According to DFT-r2SCAN, rhombohedral KSc(CO3)2 [R-3m] has a magnetic moment per formula unit of 0.00 μB.

At the DFT-r2SCAN level, tetragonal zinc tin diphosphide [P-42c] shows a magnetic moment per formula unit of 0.00 μB.